{"formula": "LiMg2Ir3Ni3Ga3", "sg": "Imm2", "xc": "BEEF-vdW", "unit cell volume (24 atoms) [Å³]": 324.9}
{"formula": "Hf4WSe5Te5", "sg": "P3m1", "xc": "r2SCAN+rVV10", "unit cell volume [Å³]": 403.9, "number of formula units Z": 1, "volume per atom [Å³]": 26.93}
{"formula": "Sc2Y", "sg": "R-3m", "xc": "DFT (r2SCAN)", "unit cell volume (hexagonal axes, Z = 3) [Å³]": 248.1}
{"formula": "La5Pb3Br", "sg": "P63/mcm", "xc": "DFT (PBEsol)", "unit cell volume (18 atoms) [Å³]": 557.3}
{"formula": "iron monoboride", "sg": "Pnma", "xc": "DFT (PBEsol)", "unit cell volume (Z = 4) [Å³]": 61.88, "volume per atom [Å³]": 7.734}
{"formula": "Sr4Ir4AlGaSi2", "sg": "I4mm", "xc": "DFT (PBEsol)", "unit cell volume [Å³]": 544.1, "number of formula units Z": 2}
{"formula": "ScNbB4", "sg": "P6/mmm", "xc": "DFT (PBEsol)", "unit cell volume [Å³]": 56.04, "number of atoms in the cell": 6}
{"formula": "NbTaLi2O6", "sg": "C2", "xc": "r2SCAN+rVV10", "unit cell volume [Å³]": 232.4, "number of formula units Z": 2}
{"formula": "InScO3", "sg": "R32", "xc": "DFT (PBE)", "unit cell volume (hexagonal axes, 30 atoms) [Å³]": 379.4}
{"formula": "SnCu2Sb", "sg": "P-6m2", "xc": "TPSS", "unit cell volume [Å³]": 76.01, "number of atoms in the cell": 4}
{"formula": "ZnCdPb2SnSe5", "sg": "Cm", "xc": "DFT (PBE)", "unit cell volume (Z = 2) [Å³]": 540.6}
{"formula": "Cu5Pd6Ge", "sg": "Cmmm", "xc": "DFT (PBEsol)", "unit cell volume [Å³]": 315.4, "number of formula units Z": 2}
{"formula": "Er2O2CN2", "sg": "P-3m1", "xc": "DFT (r2SCAN)", "unit cell volume [Å³]": 93.87, "number of atoms in the cell": 7}
{"formula": "AlRuCaBaO6", "sg": "F-43m", "xc": "rVV10", "remark": "not the ground state", "unit cell volume (Z = 4) [Å³]": 481.8}
{"formula": "lead tetroxide", "sg": "Pbam", "xc": "r2SCAN+rVV10", "unit cell volume (Z = 2) [Å³]": 231.3}
{"formula": "Al3NP2", "sg": "Imm2", "xc": "SevenNet-0+D3(BJ) (machine-learned potential)", "unit cell volume [Å³]": 196.5, "number of atoms in the cell": 12, "volume per atom [Å³]": 16.37}